Q: What does r2SCAN+U+rVV10 give for MnAg2SrCl6 in R-3?
A: The net magnetic moment is 0.50 μB per atom.

Q: What does r2SCAN with HSE06 band edges give for the a-ZrO2/crystalline Ir3Ta interface, interfacial oxygen 4.5 nm⁻² (remark: a learned potential made the glass; doubtful)?
A: The hole barrier is 2.885 eV.

Task: estimate the PBEsol result for Ga5InB2Sb8 in R3m (remark: without LO-TO splitting).
Answer: highest zone-center phonon frequency 545 cm⁻¹

Q: What does r2SCAN+rVV10 give for LaI2Br in Cmcm?
A: The hole mass (along c) is 0.38 m_e, the hole mass (along a) is 2.9 m_e and the hole mass (along b) is 3.2 m_e.

Task: estimate the r2SCAN with HSE06 band edges result for the a-HfO2/TcSi3 interface (remark: a learned potential made the glass; doubtful).
Answer: hole barrier 4.00 eV

Task: estimate the r2SCAN+rVV10 result for Cs2S5 in P212121.
Answer: nearest neighbours (S–S) 2.04 Å and nearest neighbours (Cs–S) 3.42 Å

Task: estimate the r²SCAN result for Ga4NbTi5 in P4/mmm.
Answer: interband ε2 (3 eV) 15 and interband ε2 (5 eV) 10

Q: What does r²SCAN give for InNi2Zr2 in P4/mbm?
A: The electrons per atom (filled shells, Zr 4d) is 3.1, the band centre from the Fermi level (filled shells, Zr 4d) is -2.33 eV, the electrons per atom (filled shells, Ni 3d) is 8.8, the band centre from the Fermi level (filled shells, Ni 3d) is -2.21 eV, the electrons per atom (filled shells, In 5s) is 1.1 and the band centre from the Fermi level (filled shells, In 5s) is -6.35 eV.

Task: estimate the PET-OMAD-S (machine-learned potential) result for Ta2V5 in I4/mmm.
Answer: formation energy 0.03 eV per atom

Task: estimate the r²SCAN result for elpasolite BiNaCs2F6.
Answer: bulk modulus 37 GPa

Q: What does r²SCAN give for Pd4Ni2Sc in Cmmm (remark: the magnetic order is undecided)?
A: The largest atomic moment is 0.87 μB, the magnetisation is 0.21 T, the size of the spin polarisation at Fermi level is 54 % and the lead of parallel spins over the best other order is 0.0 meV per magnetic atom.

Task: estimate the r²SCAN result for Ni3Pt2Pd3 in R3m (at 4 gigapascals).
Answer: net magnetic moment 0.53 μB per atom

Q: What does r2SCAN+rVV10 give for Sn3Pb7Au3Pt7Zr6Sc3Th in R3m?
A: The volume is 22.7 Å³ per atom.

Q: What does r²SCAN give for Sc6CO3N2 in C2/m?
A: The reflectance (450 nm) is 19 %, the reflectance (550 nm) is 4 %, the reflectance (633 nm) is 28 % and the reflectance (650 nm) is 40 %.

Q: What does r²SCAN give for calcium copper oxychloride (Ca2CuO2Cl2) in I4/mmm (for T = 300 K)?
A: The lattice thermal conductivity (a) is 3.5 W/(m K), the lattice thermal conductivity (b) is 3.5 W/(m K) and the lattice thermal conductivity (c) is 1.0 W/(m K).

Task: estimate the r²SCAN result for Mn2Ba2CsH11 in I4/mmm.
Answer: interband ε2 (3 eV) 0.48 and interband ε2 (5 eV) 2.2

Q: What does r2SCAN+rVV10 with HSE06 band edges give for an I substitutional on Te in cinnabar mercury telluride (remark: further charges may be stable)?
A: The transition level above valence band (+1/-1) is 0.93 eV and the transition level below conduction band (+1/-1) is 0.03 eV.

Task: estimate the HSE06 result for Sn3Ge3S2Se2Te2 in Cm (remark: doubtful: it relaxed to a cell whose proportions differ from the given one's by over 8%).
Answer: formation energy -0.21 eV per atom

Task: estimate the PBEsol result for SnGaHf4C2(10-10) in P-6m2.
Answer: surface energy 1.99 J/m²

Q: What does vdW-DF3-opt2 give for Heusler-type trimanganese silicide?
A: The spin moment of Mn is 2.02 μB.
Experiment gives it an ordered moment of 1.7 μB (DO3, for Mn, B site, neutron diffraction).

Task: estimate the r²SCAN result for Al4Mo2Er in I4/mmm.
Answer: field gradient Vzz (Mo) -11.5 ×10²¹ V/m², field gradient's asymmetry (Mo) 0.00, quadrupole coupling size (Mo) 6.09 MHz, highest NQR line (Mo) 1.83 MHz, field gradient Vzz (Al) -3.00 ×10²¹ V/m² and field gradient's asymmetry (Al) 0.26

Q: What does r²SCAN give for Pt5Fe in Amm2?
A: The resistivity times mean free path along worst axis is 12.5 ×10⁻¹⁶ Ω m² and the spin polarisation of current is 19 %.

Task: estimate the vdW-DF3-opt2 result for cyanospinel potassium tetracyanocadmate.
Answer: formation energy -0.08 eV per atom

Q: What does r²SCAN give for Be6Sc2C4O in R-3m?
A: The formation energy is -0.87 eV per atom.